First-principles data

Crystal	Symmetry	Theory	Energy spacing of the two uppermost valence bands [eV]
Ge2 S5 Sr2	P2₁/c	DFT-r2SCAN	0.00
O8 Rb1 Sb1 V2	C2/m	DFT-r2SCAN	0.26
Br6 In1 Mg1 Na1	P-31c	r2SCAN+rVV10	0.00
Cl12 Cs4 Ge3 Pb1	Im-3m	r2SCAN+rVV10	1.91
Cs3TbEr2Se6	C2/m	r2SCAN+rVV10	0.00
C₂H₈ONI	P-1	r2SCAN+rVV10	0.04
Rb3Ag2CeCl9	P-3m1	r2SCAN+rVV10	0.00
YBiF6	Fm-3m	DFT-r2SCAN	1.73